According to TPSS, AlSc4Zr (No. 123) has a N(E) within ~0.2 eV of E_F of 1.196 states/eV per atom. At the r²SCAN shifted to the HSE06 gap level, BaZnO2 (No. 63) shows a photon energy at which the direct absorption coefficient reaches 1 μm⁻¹ of 3.95 eV, a theoretical onset energy in excess of the band gap E_g of 0.08 eV, a photon energy at which the direct absorption coefficient reaches 10 μm⁻¹ of 4.92 eV, a 589 nm absorption coefficient due to k-conserving transitions of 0.00 per μm and a maximum theoretical PV efficiency for a 0.5-micrometer-thick absorber (direct absorption only) of 0.1 %.